crystal & space group & system & functional & result \\
\hline
AlSiO$_3$ & P-31m & - & r2SCAN shifted to the HSE06 gap & onset of direct absorption at 1 per μm 7.20 eV; calculated onset above band gap 0.38 eV; onset of direct absorption at 10 per μm 7.23 eV; direct absorption at 589 nm 0.00 per μm; efficiency of an ideal solar cell 0.5 μm thick by direct absorption 0.0 % \\
V$_3$Sn & Pm-3n & Sn and V on each other's sites, charge: 0 & DFT (r2SCAN) & energy to exchange two nearby atoms 1.96 eV \\
CsNaPb$_2$Cl$_6$ & R3 & - & r2SCAN+SOC & valence spin splitting 0.00 meV; valence spin splitting coefficient α 0.15 eV Å; conduction spin splitting 380 meV; conduction spin splitting coefficient α 1.7 eV Å \\
Ti3O3N2 & Cmc21 & - & DFT (r2SCAN) & mean Bader charge (Ti) 2.22 e; mean Bader charge (O) -1.25 e; mean Bader charge (N) -1.46 e \\